Computed values

ZrSi2 (Pnma, orthorhombic) by r²SCAN → unscreened plasma frequency 2.4 eV, Fermi-surface rms of the electron group velocity 0.55 ×10⁶ m/s, D(EF) including both spins 0.13 per eV per atom, dimensionless electron–phonon coupling (EPC) strength λ 0.16, λtr 0.15, λtr-weighted median phonon energy 27 meV